{"formula": "Ag2 S1 Si1 Te2", "sg": "Cmc2₁, #36", "xc": "r2SCAN+rVV10", "ratio of r2SCAN's gap to the mean electron mass [eV/mₑ]": 4.05}